DFT results

formula & symmetry & experimental value & method & result \\
\hline
bcc Fe & Im-3m & band gap = 0 eV (a metal, no gap) & MVS & calculated E$_{gap}$ 0.00 eV \\
HfTa$_6$Sn$_6$ & P6/mmm & - & r2SCAN & bandgap calculated with spin–orbit coupling (SOC) 0.00 eV \\
IrPt$_3$Si$_4$ & Pm & - & r2SCAN & mean Ir Bader volume 19.6 Å3; mean Pt Bader volume 19.6 Å3; mean Si Bader volume 10.0 Å3 \\
Ag$_2$HgZn$_2$ & I4/mmm & - & r2SCAN+rVV10 & G 26 GPa; modulus of elasticity in tension 71 GPa \\